First-principles data

| Crystal | Space group | Method | Result |
|---|---|---|---|
| neodymium monoxide (NdO) | Fm-3m, cubic | GGA-PBE | volume of the conventional unit cell 127.6 Å³; number of formula units Z 4 |
| YAl2Si2 | P-3m1, trigonal | r2SCAN meta-GGA | unit-cell volume (Z = 1) 100.1 Å³ |
| Sb2Se2S | Pnma, orthorhombic | r2SCAN+rVV10 | volume of the unit cell (Z = 4) 543.8 Å³ |
| SrHgSn | P63mc, hexagonal | r2SCANh | volume of the unit cell 173.6 Å³; number of atoms in the cell 6; volume per atom 28.93 Å³ |
| CuCd(SeO3)2 | P21/c, monoclinic | HSE06+D3 | unit cell volume 553.6 Å³; number of formula units Z 4 |
| Co2PtPd | Pmmm, orthorhombic | GGA-PBEsol | cell volume V (Z = 1) 51.16 Å³ |
| Ta3V2Ga3C | P63/mcm, hexagonal | GGA-PBE | cell volume 257.4 Å³; number of atoms in the cell 18 |
| Ba2Ag2CTe | P-6m2, hexagonal | GGA-PBEsol | unit cell volume (Z = 1) 158.4 Å³ |
| Cd2HgZnS4 | Cm, monoclinic | GGA-PBEsol | cell volume V 373.8 Å³; number of formula units Z 2 |
| GeTiO4 | P21/c, monoclinic | GGA-PBE | unit cell volume 122.8 Å³; number of formula units Z 2; volume per atom 10.23 Å³ |
| MnI2F2 | Cmmm, orthorhombic | r2SCAN+U+rVV10 | unit cell volume 221.3 Å³; number of formula units Z 2 |
| In2AlN2Sb | Imm2, orthorhombic | AM05 | unit cell volume (Z = 2) 229.7 Å³ |